Calculated properties

Task: estimate the PET-OMAD-S (machine-learned potential) result for Pt9Cd2In [P-3m1].
Answer: incompressibility 196 GPa

Task: estimate the r2SCAN+rVV10 result for Hg7Cd8ReTe8S8 [P1].
Answer: incompressibility 45 GPa

Q: What does GFN1-xTB (tight binding) give for rhombohedral V6C3P [R3, #146]?
A: The incompressibility is 148 GPa.

Task: estimate the r2SCAN result for tetragonal intermetallic Sr2PtGa3Al4 [P-4m2, #115].
Answer: incompressibility 69 GPa

Q: What does r2SCAN+rVV10 give for monoclinic intermetallic In2SnBi2 [C2/m, #12]?
A: The incompressibility is 46 GPa.

Task: estimate the r2SCAN+U result for monoclinic sodium copper manganese fluoride (Na2CuMnF8) [C2/m, #12].
Answer: incompressibility 46 GPa

Task: estimate the SevenNet-0 (machine-learned potential) result for AlGa3O4F4 [P-6m2].
Answer: incompressibility 146 GPa

Q: What does r2SCAN give for monoclinic Rb3VO8C [Cm, #8]?
A: The incompressibility is 29 GPa.

Task: estimate the r2SCAN+rVV10 result for orthorhombic bismuth indium selenide (BiInSe) [Pnma, #62].
Answer: incompressibility 29 GPa

Experimentally, Mn4Be3Si3O12S (P-43n) has a bulk modulus of 111 GPa (helvite, single crystal, single-crystal compression).
Q: What does B3LYP give for helvine (Mn4Be3Si3O12S)?
A: The incompressibility is 118 GPa.

Task: estimate the r2SCAN result for LaMgPdGa2 [Imm2].
Answer: incompressibility 78 GPa

Q: What does PET-MAD-S 1.6 (machine-learned potential) give for trigonal strontium lanthanum gold phosphide (SrLaAu2P2) [P-3m1, #164]?
A: The incompressibility is 68 GPa.